DFT results

With r²SCAN, we obtain for UCe$_{4}$S$_{10}$ (I4/m, tetragonal) a density of states effective mass for electrons of 16 m_e, an effective density of states for electrons at T = 300 K of 1.6e+21 cm⁻³, an energy separation to the next conduction band of the same spin of 0.00 eV, an energy separation to the opposite-spin conduction band minimum of 0.13 eV, a hole effective mass of 2.7 m_e and a DOS effective mass m*$_{DOS}$ (holes) of 2.3 m_e. With rVV10, we obtain for InSiTe$_{3}$ (P$\bar{3}$1m, trigonal) a softest optical mode frequency at q = 0 (negative if unstable) of 26.33 1/cm. With r²SCAN, we obtain for La2MgPd3As4 (P-4m2) a 5d orbital population per La atom (occupied states) of 2.1, a band center ε_5d − E$_{F}$ of occupied La states of -3.06 eV, a 4f orbital population per La atom (occupied states) of 0.2, a band center ε_4f − E$_{F}$ of occupied La states of -1.86 eV, a 4d orbital population per Pd atom (occupied states) of 9.2 and a band center ε_4d − E$_{F}$ of occupied Pd states of -3.63 eV. Calculations on magnesium replacing copper adjacent to an oxygen-site vacancy in Cu$_{2}$O (Pn$\bar{3}$m, cubic) with HSE06 (remark: Mg_Cu–v_O(0) has rearranged away from the named sites) yield an E$_{bind}$ (positive if bound) for neutral pair from neutral constituents of 0.37 eV. Calculations on CdYLiCl$_{6}$ (P$\bar{3}$1c, trigonal) with r2SCAN+rVV10 yield a formation enthalpy of -2.12 eV/atom. With r²SCAN, we obtain for CrBe$_{3}$N$_{4}$ (P$\bar{4}$3m, cubic) a volume of 8.1 Å^3/atom. With r²SCAN, we obtain for Cu$_{7}$CaO$_{12}$ (Im$\bar{3}$, cubic) a max. atomic-sphere spin moment m$_{s}$ of 0.56 Bohr magnetons and a relative energy of the lowest-lying non-altermagnetic spin structure (lowest altermagnet taken as zero) of -25 meV per magnetic atom. Calculations on orthorhombic MgGeN2 (Pna21) with r²SCAN yield a temperature coefficient of the conduction band edge at 300 K (fixed lattice) of -0.21 meV/K, a zero-point shift ΔE$_{CBM}$ excluding lattice expansion of -122 meV and a phonon-induced CBM shift at T = 300 K in a fixed cell of -154 meV. With r2SCAN+U, we obtain for VLaO$_{2}$F (Pnma, orthorhombic) a bulk elastic modulus of 118 GPa. Calculations on Ti4CN3 (Pmmm) with LDA yield a theoretical band gap of 0.00 eV. With r2SCAN shifted to the HSE06 gap, we obtain for MoNa$_{3}$O$_{4}$Cl (P4/nmm, tetragonal) a direct optical absorption onset E$_{onset}$ at 1 μm⁻¹ of 6.05 eV, a theoretical absorption onset relative to the band gap of 0.16 eV, a direct optical absorption onset E$_{onset}$ at 10 μm⁻¹ of 6.18 eV, a direct absorption coefficient at 589 nm of 0.00 per μm and a photovoltaic efficiency limit of a 0.5 μm film from direct optical transitions of 0.0 %. With r²SCAN, we obtain for ZnAuAg (Imm2, orthorhombic) a mean Bader charge on silver atoms of -0.01 e, a mean Bader charge on gold atoms of -0.51 e and a mean Bader charge on zinc atoms of 0.52 e.